We ran r2SCAN on hexagonal PtCu in P-6m2 and found that its ⟨v_F⟩ is 7.885 10⁵ m/s, its intraband plasma frequency ω_p (isotropic average) is 7.098 eV, its free-carrier plasma energy in the ab plane is 7.887 eV, its c-axis Drude plasma frequency is 5.172 eV, its (ρλ)_avg over directions is 8.160 10⁻¹⁶ Ω m² and its ρλ perpendicular to the c-axis is 6.792 10⁻¹⁶ Ω m². We ran BLYP on L12 Ag3Mg and found that its ⟨v_F⟩ is 13.02 10⁵ m/s. When InAl in Fd-3m is calculated with PBEsol (remark: doubtful), the ⟨v_F⟩ is 12.34 10⁵ m/s. When hcp Re in P63/mmc (-2.4% biaxial strain in the (0001) plane) is calculated with PBEsol (remark: doubtful), the ⟨v_F⟩ is 5.946 10⁵ m/s. When hexagonal NbC in P63/mmc (lattice fixed to that of NbN) is calculated with WC (remark: doubtful), the ⟨v_F⟩ is 4.421 10⁵ m/s. When tetragonal IrCuAl2 in P4/mmm is calculated with LDA+SOC (remark: doubtful), the ⟨v_F⟩ is 6.599 10⁵ m/s. We ran r²SCAN+D3(BJ) on alpha′-Ag3In in Pm-3m (at 5 GPa) and found that its ⟨v_F⟩ is 13.20 10⁵ m/s. We ran rSCAN on CuAl2 in P-3m1 (remark: doubtful) and found that its ⟨v_F⟩ is 10.86 10⁵ m/s. When L12 TiPd3 in Pm-3m is calculated with LDA, the ⟨v_F⟩ is 2.594 10⁵ m/s. We ran PBEsol on rock-salt LaSb in Fm-3m (-2% equibiaxial strain in (001)) and found that its ⟨v_F⟩ is 4.914 10⁵ m/s, its intraband plasma frequency ω_p (isotropic average) is 1.757 eV, its free-carrier plasma energy in the ab plane is 1.772 eV, its c-axis Drude plasma frequency is 1.726 eV, its (ρλ)_avg over directions is 84.24 10⁻¹⁶ Ω m² and its ρλ perpendicular to the c-axis is 82.61 10⁻¹⁶ Ω m². We ran PBE+D3 on tetragonal Ag2CuIn in I-4m2 (lattice fixed to that of Ag2CuAl) (remark: doubtful) and found that its ⟨v_F⟩ is 11.24 10⁵ m/s. When tetragonal NiPtCu2 in I4/mmm is calculated with r2SCAN, the ⟨v_F⟩ is 3.594 10⁵ m/s, the polycrystalline shear modulus in the Voigt-Reuss-Hill approximation is 57.49 GPa, the Hill Young's modulus E_H is 157.7 GPa, the single-crystal elastic constant C11 is 245.5 GPa, the single-crystal elastic constant C12 is 192.7 GPa and the single-crystal elastic constant C13 is 178.5 GPa. When CsCl-type PdCu is calculated with r2SCAN, the ⟨v_F⟩ is 4.240 10⁵ m/s, the polycrystalline shear modulus in the Voigt-Reuss-Hill approximation is 50.18 GPa, the Hill Young's modulus E_H is 137.3 GPa, the single-crystal elastic constant C11 is 195.9 GPa, the single-crystal elastic constant C12 is 161.6 GPa and the single-crystal elastic constant C44 is 99.14 GPa.